{"formula": "amorphous tantalum-oxygen (28.6 at.% Ta and 71.4 at.% O)", "case": "C in an interstitial position", "xc": "HSE06", "remark": "this method failed its lab check; a learned potential made the glass", "standard deviation of the (+4/+2) charge transition level above the VBM across sites [eV]": 0.18, "standard deviation of the (+2/0) charge transition level above the VBM across sites [eV]": 0.22, "standard deviation of the (0/-2) charge transition level above the VBM across sites [eV]": 0.17, "standard deviation of the (-2/-4) charge transition level above the VBM across sites [eV]": 0.43, "standard deviation of the (+2/-1) charge transition level above the VBM across sites [eV]": 0.19, "standard deviation of the (+1/-2) charge transition level above the VBM across sites [eV]": 0.16}